{"compound": "Hf4AuC2S", "space_group": "#187", "method": "r2SCAN meta-GGA", "mass density [g/cc]": 12.8}
{"compound": "a-Ta17.6Al9.6Hf4.8O68", "method": "r2SCAN+rVV10", "remark": "a learned potential made the glass", "ρ [g/cc]": 7.054, "Young's modulus [GPa]": 122.780, "avg. CN of cations": 5.503, "average bond length [angstrom]": 1.957, "formation energy [eV per atom]": -3.180}
{"compound": "LiMnMoO4F", "space_group": "#9", "method": "r2SCAN meta-GGA", "mass density [g/cc]": 3.77, "formation energy ΔEcp relative to the most competing phases [meV per atom]": 65, "E_coh [eV per atom]": 5.18}
{"compound": "magnesium cadmium zinc telluride MgCdZn2Te4", "space_group": "#82", "method": "r2SCAN meta-GGA", "mass density [g/cc]": 5.12, "formation energy ΔEcp relative to the most competing phases [meV per atom]": 9, "E_coh [eV per atom]": 2.53}
{"compound": "amorphous In19Te81", "method": "r2SCAN+rVV10", "remark": "a learned potential made the glass", "ρ [g/cc]": 5.75}
{"compound": "Ge3Se7", "space_group": "P1", "method": "r2SCAN+rVV10", "mass density [g/cc]": 4.68, "formation energy ΔEcp relative to the most competing phases [meV per atom]": 9, "E_coh [eV per atom]": 3.37, "observed": "Ge3Se7 (amorphous, glass): density = 4.277 g/cm³ (ultrasonic)"}
{"compound": "InSH", "space_group": "#187", "method": "r2SCAN meta-GGA", "mass density [g/cc]": 5.642, "avg. NN distance rNN [angstrom]": 2.342, "a [angstrom]": 3.632, "cell parameter along the c axis [angstrom]": 3.810, "average In-site bond length (3 nearest neighbors) [angstrom]": 2.097}
{"compound": "cesium gallium sulfide CsGaS2", "space_group": "#5", "method": "r2SCAN meta-GGA", "mass density [g/cc]": 3.147, "avg. NN distance rNN [angstrom]": 2.599, "a [angstrom]": 12.70, "b-axis length [angstrom]": 7.407, "cell parameter along the c axis [angstrom]": 5.995, "angle β between the conventional lattice vectors a and c [deg]": 93.43}
{"compound": "ZrVSe2Te2", "space_group": "#10", "method": "r2SCAN+rVV10", "mass density [g/cc]": 5.990, "avg. NN distance rNN [angstrom]": 2.657, "a [angstrom]": 6.414, "b-axis length [angstrom]": 3.696, "cell parameter along the c axis [angstrom]": 6.500, "angle β between the conventional lattice vectors a and c [deg]": 92.41}
{"compound": "MgAl2SiN4", "space_group": "#31", "method": "r2SCAN meta-GGA", "mass density [g/cc]": 3.21, "formation energy ΔEcp relative to the most competing phases [meV per atom]": 4, "E_coh [eV per atom]": 5.59}
{"compound": "K2CdSiS3Te", "space_group": "#8", "method": "HSE06 hybrid DFT", "mass density [g/cc]": 3.168, "avg. NN distance rNN [angstrom]": 2.483, "a [angstrom]": 8.203, "b-axis length [angstrom]": 7.934, "cell parameter along the c axis [angstrom]": 7.504, "angle β between the conventional lattice vectors a and c [deg]": 108.2}
{"compound": "intermetallic Fe3Rh", "space_group": "#187", "method": "r2SCAN meta-GGA", "mass density [g/cc]": 8.82, "formation energy ΔEcp relative to the most competing phases [meV per atom]": 224, "E_coh [eV per atom]": 4.80, "DOS at EF [per eV per atom]": 1.05}
{"compound": "intermetallic LiPt7", "space_group": "#225", "method": "r2SCAN meta-GGA", "mass density [g/cc]": 19.25, "formation energy ΔEcp relative to the most competing phases [meV per atom]": -37, "E_coh [eV per atom]": 5.44, "DOS at EF [per eV per atom]": 1.09}
{"compound": "Ge4SeS7", "space_group": "#15", "method": "optB86b-vdW", "mass density [g/cc]": 3.28, "formation energy ΔEcp relative to the most competing phases [meV per atom]": 25}
{"compound": "barium platinum oxide BaPt2O6", "space_group": "#162", "method": "r2SCAN meta-GGA", "mass density [g/cc]": 7.50, "formation energy ΔEcp relative to the most competing phases [meV per atom]": 45, "E_coh [eV per atom]": 4.53, "DOS at EF [per eV per atom]": 0.08}
{"compound": "amorphous arsenic-antimony-selenium (13 at.% As, 34 at.% Sb and 53 at.% Se)", "method": "r2SCAN+rVV10", "remark": "a learned potential made the glass", "ρ [g/cc]": 5.14}